DFT results

Crystal & Symmetry & Theory & Conventional cell volume [Å³] & Number of formula units Z \\
\hline
Fe3F8·2H2O & P-1 & r²SCAN+U & 185.0 & 1 \\